Calculated properties

At the r²SCAN level, LiVRh2 (space group Fm-3m) shows a unit-cell volume (Z = 4) of 201.4 Å³ and a volume per atom of 12.59 Å³.